SrPdIn2 (Cmcm), spin-orbit: if heavy by phonons alone in r2SCAN, at 300 K -> phonon-limited resistivity at 300 K 21.42 μΩ cm, mean free path of electrons at 300 K in r2SCAN, with any correction for spin-orbit coupling 9.2 nm
Mo2SiP (P-6m2), spin-orbit: if heavy by phonons alone in r2SCAN, at 300 K -> phonon-limited resistivity at 300 K 17.92 μΩ cm, mean free path of electrons at 300 K in r2SCAN, with any correction for spin-orbit coupling 7.5 nm
FeCo4Ni3 (I4/mmm) by phonons alone in PBEsol, with the spins held in order, at 300 K -> phonon-limited resistivity at 300 K 2.37 μΩ cm, phonon-limited mean free path of electrons at 300 K 61.6 nm
rocksalt zirconium nitride, spin-orbit: if heavy by phonons alone in r2SCAN, at 300 K -> phonon-limited resistivity at 300 K 14.45 μΩ cm, mean free path of electrons at 300 K in r2SCAN, with any correction for spin-orbit coupling 4.8 nm; vs measured: resistivity 20 μΩ cm (cubic, 293 K)